Computed values

crystal & symmetry & case & method & remark & result \\
\hline
ordered Pd$_3$Ga$_{0.5}$Al$_{0.5}$ & P4/mmm & - & DFT-r2SCAN & - & colour parameter L* 84; a* -3; b* 2; metric chroma C*$_{ab}$ 4 \\
Ca$_2$AuO$_2$Cl & R$\bar{3}$m & - & DFT-PBEsol & - & lowest optical phonon frequency at Γ (imaginary shown as negative) 74.35 cm-1; average ε$_∞$ 4.231; n$_{avg}$ (long-wavelength limit, mean over directions) 2.057; optical birefringence (extraordinary minus ordinary) -0.095 \\
potassium chromium oxide (KCr$_4$O$_8$) & I4/m & (110) surface plane, terminated by half a layer of K, with O beneath & DFT-r2SCAN & - & mean in-plane tensile surface stress 2.1 N/m \\
CeHBr & R$\bar{3}$m & - & r2SCAN+rVV10 & - & DOS at E$_F$ 0.30 per eV per atom \\
HgZn2O3 & P21 & - & r2SCAN+rVV10 & - & ρ 8.14 g/cm³; energy relative to competing phases 21 meV per atom; E$_{coh}$ 3.35 eV per atom \\
Be3Mn4Ge3O12Se & P-43n & - & r2SCAN+U and HSE06 & - & static dielectric constant κ 7.0 \\
thallium silver magnesium chloride (TlAgMgCl$_4$) & P2$_1$/m & - & r2SCAN+rVV10 & - & energy above the hull (EAH) 88 meV per atom; E$_{coh}$ 3.22 eV per atom; ρ 4.40 g/cm³; ΔE$_f$ with SOC -1.398 eV per atom \\
In3Ga4P3Sb4 & R3m & at 2 GPa & DFT-r2SCAN & - & volume strain ε$_V$ -3.299 % \\
lithium gold fluoride (LiAuF$_4$) & I4/mcm & - & DFT-PBEsol & - & formation energy from the elements -1.69 eV per atom \\
C$_7$H$_6$N$_2$ & P2$_1$ & - & r2SCAN+rVV10 shifted to the HSE06 gap & - & long-wavelength limit of the optical refractive index n$_∞$ 1.86; electronic dielectric constant 3.44; refractive index at 589 nm 1.92; long-wavelength Δn 0.455; birefringence value (Δn) at λ = 589 nm 0.517; ν$_d$ 18 \\
RbBrCl2 & R-3m & +1% biaxial strain in the (0001) plane & GW (G₀W₀@PBE) & - & theoretical minimum vertical band gap 5.317 eV \\
zirconium manganese phosphide (ZrMn$_4$P$_2$) & P4$_2$/mnm & - & PBEsol+DMFT at 600 K with a fixed double counting & - & share of the density of states projected onto magnetic ions at the poorer gap edge in dynamical mean-field theory (0 if there is no gap or a wide band sets it) 0.00 % \\
LaZn5 on AlN(0001) & - & - & DFT-r2SCAN & - & specific interfacial energy 1.73 J/m^2 \\
scandium tungsten nitride (Sc$_3$WN$_5$) & P2$_1$/m & - & DFT-r2SCAN & - & theoretical lowest direct bandgap 1.55 eV \\
Mg$_3$SnSi$_2$O$_8$ & C2/m & (100) biaxial strain, ε = -2% & DD-RSH-CAM & - & theoretical minimum vertical band gap 4.584 eV \\
ordered BaSe$_{0.25}$S$_{0.75}$ & Cmmm & Cl replacing S, Wyckoff position 4e (0.25, 0.25, 0), at the chemical potential limit most favorable to the defect & r2SCAN+rVV10 with HSE06 band edges & further charges may be stable & formation energy (charge +1, Fermi level at VBM) -2.75 eV; formation energy (charge 0, Fermi level at VBM) 0.20 eV \\